With r²SCAN, we obtain for Y4GePS2 (P2/m, No. 10) a bulk modulus of 84 GPa.